At the r2SCAN level, the (102) surface of Ba3PbMgUO9 [P4/nmm] shows a surface energy σ of 1.1 J m⁻².
According to r2SCAN, a (110)-oriented TaMg15Si16O48 surface [#8] has a surface energy σ of 0.8 J m⁻².